{"formula": "stannite Cu2CdSnTe4", "xc": "the study of doping limits (r2SCAN+rVV10, against HSE06's band edges)", "E_C − E_F at the n-type doping limit [eV]": 0.30, "lowest Fermi level attainable by p-type doping, referenced to the VBM [eV]": -0.07, "lower of the two doping limits, each measured into the gap from its band edge [eV]": -0.07}
{"formula": "C32H30Cu2N6O6", "sg": "P-1", "xc": "r2SCAN+rVV10", "m*_h (9° off [111]) [m₀]": 36}
{"formula": "La3SbN2", "sg": "Pmmn, #59", "case": "mobile holes (h⁺)", "xc": "r2SCAN + spin-orbit coupling", "remark": "The undoped crystal's own electrons and holes change the coefficient by 10 μV/K or more up to 10¹⁸ per cm³ at 300 K, up to 10¹⁹ at 600 K and up to 10²⁰ at 900 K, and the second set's often at heavier doping and lower temperature too. Those values hang on the gap, and on giving electrons and holes the same relaxation time. r2SCAN usually makes a gap too narrow. HSE06 gives these bands a gap of 0.25 eV", "Seebeck coefficient at room temperature and a carrier concentration of 1e+18 cm⁻³ [uV/K]": 246, "Seebeck coefficient at room temperature and a carrier concentration of 1e+19 cm⁻³ [uV/K]": 247, "Seebeck coefficient at room temperature and a carrier concentration of 1e+20 cm⁻³ [uV/K]": 90}
{"formula": "Sn3Ge2Si3", "sg": "P3m1, #156", "xc": "GGA-PBEsol", "lowest q = 0 optical phonon frequency ν_opt (minus sign if imaginary) [1/cm]": 32.51}
{"formula": "RbCoAsCl6", "sg": "C2, #5", "xc": "HSE", "largest magnitude of the magnetisation integrated over one Co-centred atomic sphere [μ_B]": 2.69}
{"formula": "Tl2Rh2USe6", "sg": "C2/m, #12", "xc": "HSE", "theoretical smallest valence-to-conduction band separation at the same k-point [eV]": 1.12}
{"formula": "YV2Co10", "sg": "Immm", "xc": "r²SCAN", "N(E_F) [per eV per atom]": 0.81}
{"formula": "InP", "case": "complex of a zinc-for-indium substitution and a missing phosphorus atom (Zn_In–v_P)", "xc": "HSE", "metastable double donor level (2+/+) above E_v [eV]": 0.78, "metastable double donor level (2+/+) below E_c [eV]": 0.57, "metastable donor level (+/0) above E_v [eV]": 0.31, "metastable donor level (+/0) below E_c [eV]": 1.04}
{"formula": "4H-SiC", "case": "complex of a boron-for-carbon substitution and a sulfur-for-carbon substitution (B_C–S_C)", "xc": "HSE", "remark": "shallow levels aren't counted", "highest thermodynamically stable charge state [e]": 1, "most negative stable charge state [e]": -1}
{"formula": "Mg2Cu3Si", "sg": "P63/mmc", "case": "(10-11) surface, ending in half a plane of Si over MgCu", "xc": "r²SCAN", "mean of the two principal surface stresses (tension positive) [N/m]": 0.9}
{"formula": "Rb7Ti8O20", "sg": "P21/m", "xc": "r²SCAN", "E_f [eV per atom]": -2.9}
{"formula": "BaFeH2P3O11", "sg": "P1, #1", "xc": "HSE", "largest magnitude of the magnetisation integrated over one Fe-centred atomic sphere [μ_B]": 4.09}